Calculated properties

- NiSi2(110) [Fm-3m]/AlSb(110) [F-43m] junction: r2SCAN+rVV10 shortest interatomic distance across the interface 2.44 Å, dipole potential step across the interface 0.20 eV
- Bi(01-12) [R-3m]/Rb3AuO(110) [Pm-3m] junction: r2SCAN+rVV10 shortest interatomic distance across the interface 3.50 Å, dipole potential step across the interface 2.38 eV